DFT results

[PBEsol] Al6As2P3Sb (Cm) (remark: doubtful: it relaxed to a cell whose proportions differ from the given one's by over 8%): volume of the conventional unit cell = 541.9 Å³, number of atoms in the cell = 24, volume per atom = 22.58 Å³